Calculated properties

Calculations on AgCaP [P2_1/m, no. 11] with r2SCAN with spin–orbit coupling yield a magnitude of the valence-band spin splitting of 0.00 meV, a VB spin-splitting coefficient α of 0.00 eV Å, a magnitude of the conduction-band spin splitting of 0.00 meV and a conduction band spin splitting parameter αc of 0.00 eV Å.

With r2SCAN with spin–orbit coupling, we obtain for In2CdHgI4 [C2/m, no. 12] a magnitude of the valence-band spin splitting of 0.00 meV, a VB spin-splitting coefficient α of 0.00 eV Å, a magnitude of the conduction-band spin splitting of 0.00 meV and a conduction band spin splitting parameter αc of 0.00 eV Å.

Calculations on Ba3Te2Se [Immm] with r2SCAN with spin–orbit coupling yield a magnitude of the valence-band spin splitting of 0.00 meV, a VB spin-splitting coefficient α of 0.00 eV Å, a magnitude of the conduction-band spin splitting of 0.00 meV and a conduction band spin splitting parameter αc of 0.00 eV Å.

With r2SCAN with spin–orbit coupling, we obtain for C5H8O5 [C2, no. 5] a magnitude of the valence-band spin splitting of 0.00 meV and a magnitude of the conduction-band spin splitting of 0.00 meV.

Calculations on Cs2MgI3Br [Immm] with r2SCAN with spin–orbit coupling yield a magnitude of the valence-band spin splitting of 0.00 meV, a VB spin-splitting coefficient α of 0.00 eV Å, a magnitude of the conduction-band spin splitting of 0.00 meV and a conduction band spin splitting parameter αc of 0.00 eV Å.

Calculations on C20H34N4O18U2 [P-1, no. 2] with r2SCAN with spin–orbit coupling yield a magnitude of the valence-band spin splitting of 0.00 meV, a VB spin-splitting coefficient α of 0.00 eV Å, a magnitude of the conduction-band spin splitting of 0.00 meV and a conduction band spin splitting parameter αc of 0.00 eV Å.

With r2SCAN with spin–orbit coupling, we obtain for Rb2GeOSeS [C2/m] a magnitude of the valence-band spin splitting of 0.00 meV, a VB spin-splitting coefficient α of 0.00 eV Å, a magnitude of the conduction-band spin splitting of 0.00 meV and a conduction band spin splitting parameter αc of 0.00 eV Å.

Calculations on Ca3GaN3 [Cmcm] with r2SCAN with spin–orbit coupling yield a magnitude of the valence-band spin splitting of 0.00 meV, a VB spin-splitting coefficient α of 0.00 eV Å, a magnitude of the conduction-band spin splitting of 0.00 meV and a conduction band spin splitting parameter αc of 0.00 eV Å.

Calculations on NbO2 [P2_1/c, no. 14] with r2SCAN with spin–orbit coupling yield a magnitude of the valence-band spin splitting of 0.00 meV, a VB spin-splitting coefficient α of 0.00 eV Å, a magnitude of the conduction-band spin splitting of 0.00 meV and a conduction band spin splitting parameter αc of 0.00 eV Å.

With r2SCAN with spin–orbit coupling, we obtain for Cs4GeO4 [P-1] a magnitude of the valence-band spin splitting of 0.00 meV, a VB spin-splitting coefficient α of 0.00 eV Å, a magnitude of the conduction-band spin splitting of 0.00 meV and a conduction band spin splitting parameter αc of 0.00 eV Å.

Calculations on Ca2Sr2SbAsO [I4mm, no. 107] with r2SCAN with spin–orbit coupling yield a magnitude of the valence-band spin splitting of 0.00 meV and a magnitude of the conduction-band spin splitting of 0.00 meV.

With r2SCAN with spin–orbit coupling, we obtain for Li2ZnI4 [Pnma] a magnitude of the valence-band spin splitting of 0.00 meV, a VB spin-splitting coefficient α of 0.00 eV Å, a magnitude of the conduction-band spin splitting of 0.00 meV and a conduction band spin splitting parameter αc of 0.00 eV Å.

Calculations on Sn2PdNiHf2 [Pm, no. 6] with r2SCAN with spin–orbit coupling yield a magnitude of the valence-band spin splitting of 25 meV, a VB spin-splitting coefficient α of 0.16 eV Å and a magnitude of the conduction-band spin splitting of 0.00 meV.

Calculations on SnS2O6F2 [P2_1/c, no. 14] with r2SCAN with spin–orbit coupling yield a magnitude of the valence-band spin splitting of 0.00 meV, a VB spin-splitting coefficient α of 0.00 eV Å, a magnitude of the conduction-band spin splitting of 0.00 meV and a conduction band spin splitting parameter αc of 0.00 eV Å.

With r2SCAN with spin–orbit coupling, we obtain for C25H20Cl4O8S4Si [I-4, no. 82] a magnitude of the valence-band spin splitting of 1 meV and a magnitude of the conduction-band spin splitting of 0.00 meV.

With r2SCAN with spin–orbit coupling, we obtain for Al4BaSe7 [Pmn2_1, no. 31] a magnitude of the valence-band spin splitting of 0.00 meV and a magnitude of the conduction-band spin splitting of 0.00 meV.